{"formula": "Ta3SeI4Br3", "sg": "P3m1", "xc": "r2SCAN+rVV10", "electron effective mass [m_e]": 2.30}
{"formula": "Si7Ge9", "sg": "P3m1", "case": "+1.6% uniaxial strain along [0001]", "xc": "PET-OMat-S (machine-learned potential)", "volume [Å³/atom]": 22}
{"formula": "Fr2TlYbF6", "sg": "Fm-3m", "xc": "r²SCAN", "energy above hull [meV/atom]": 0.0, "density [g/cm³]": 6.96, "formation energy with spin-orbit coupling [eV/atom]": -3.197}
{"formula": "Fe7Ni", "sg": "Im-3m", "xc": "HSE", "density of states within about 0.2 eV of the Fermi level [states/eV per atom]": 0.500, "spin polarisation near the Fermi level [%]": -61.62, "largest spin moment on one atom [μB]": 3.084}